At the MACE-MPA-0 (machine-learned potential) level, Al5P4As (Cm) shows a unit cell volume of 423.0 Å³ and a number of atoms in the cell of 20.
According to r²SCAN+U, cobalt trifluoride (C2/m) has a conventional cell volume (24 atoms) of 356.9 Å³.
According to DFT (PBEsol), NbTiFe (Imma) has a cell volume V of 173.5 Å³ and a number of atoms in the cell of 12.
According to r²SCAN+rVV10, Sn2TeO7 (P21212) has a conventional cell volume (40 atoms) of 463.2 Å³.